1. hexagonal VNbN2 [P-6m2]: DFT (PBEsol) cell volume V (Z = 1) 37.70 Å³, volume per atom 9.425 Å³